| Crystal | Symmetry | Method | Result |
|---|---|---|---|
| YCu2Zn3 | P6/mmm | SOGGA | volume of the conventional unit cell (6 atoms) 91.46 Å³; volume per atom 15.24 Å³ |
| PdScY | Pnma | DFT (r2SCAN) | cell volume V (12 atoms) 274.8 Å³; volume per atom 22.90 Å³ |
| MgK2BrClI2 | Immm | DFT-LDA | volume of the unit cell (14 atoms) 430.1 Å³ |
| Rb3Zn4As4I | P4/mmm | DFT (r2SCAN) | cell volume V (12 atoms) 322.7 Å³ |
| Al3In3PAs5 | P3m1 | PET-OMat-S (machine-learned potential) | volume of the unit cell 311.1 Å³; number of atoms in the cell 12 |
| ScLuAs2 | P-4m2 | DFT (r2SCAN) | unit-cell volume 119.1 Å³; number of formula units Z 1 |
| Mg3Hf2ZrNi6 | Immm | PET-OMat-S (machine-learned potential) | cell volume (Z = 2) 359.6 Å³; volume per atom 14.99 Å³ |
| Ba2ZrTiO6 | P4mm | PET-OMAD-S (machine-learned potential) | unit cell volume 137.3 Å³; number of formula units Z 1 |
| Pt2S3Te | P-1 | OFR2 | unit-cell volume (12 atoms) 256.0 Å³ |
| Ni5Si | Pmmn | DFT (r2SCAN) | unit cell volume (Z = 2) 125.3 Å³ |
| β-BeI2 | - | DFT (r2SCAN) | cell volume V (96 atoms) 3430 Å³; volume per atom 35.73 Å³ |
| Zn3F7 | Cmmm | r2SCAN+rVV10 | unit cell volume (Z = 2) 251.8 Å³ |
| AlPbCsTe3 | Cmcm | DFT (r2SCAN) | cell volume (24 atoms) 958.8 Å³; volume per atom 39.95 Å³ |
| Mg3STe2 | P-3m1 | PET-OMAD-S+D3(BJ) (machine-learned potential) | unit cell volume (Z = 1) 130.8 Å³ |
| Na3TeF | Pm-3m | r2SCAN+rVV10 | volume of the unit cell 99.90 Å³; number of formula units Z 1; volume per atom 19.98 Å³ |
| Al2Ga5InN4P4 | P1 | MACE-MPA-0 (machine-learned potential) | cell volume 258.3 Å³; number of formula units Z 1 |
| NiNaAs | P63/mmc | DFT (r2SCAN) | cell volume (Z = 2) 116.2 Å³ |
| B3 ZnO | - | DFT-LDA | unit cell volume (Z = 4) 92.01 Å³ |
| Yb7Na2As6 | R-3 | DFT (PBE) | volume of the unit cell (hexagonal axes, 45 atoms) 1179 Å³ |
| zinc-blende BiGa | - | r2SCAN+rVV10 | unit cell volume 254.4 Å³; number of formula units Z 4 |
| NiSiSe | P213 | DFT (PBE) | unit-cell volume 187.6 Å³; number of formula units Z 4 |
| pseudobrookite TiSc2O5 | - | DFT (r2SCAN) | unit cell volume 399.7 Å³; number of formula units Z 4 |
| AuPd2In | P4/mmm | DFT (PBEsol) | unit-cell volume 64.94 Å³; number of formula units Z 1 |
| Ti2NiAl3 | R-3m | DFT-LDA | unit cell volume (hexagonal axes, 18 atoms) 255.3 Å³ |